| compound | space group | case | functional | work function [eV] |
|---|---|---|---|---|
| CuMn3P4O16 | Pm | (011) slab, terminated by O over O, P, 2 O and Cu | r2SCAN | 7.93 |
| La5Co2 | C2/c | (001) surface, ending in Co over La | r2SCAN | 2.79 |
| Bi3Au3Ba | P6_3/m | (0001) slab, film thickness 12.0 Å | r2SCAN | 3.69 |
| NiAs-type TiAs | P63/mmc | (10-10) surface | r²SCAN+rVV10 | 4.75 |